Calculated properties

Calculations on the (103) surface of defect chalcopyrite ZnGa2Se4 in I-4 with r²SCAN+rVV10 yield a surface energy σ of 0.67 J m-2.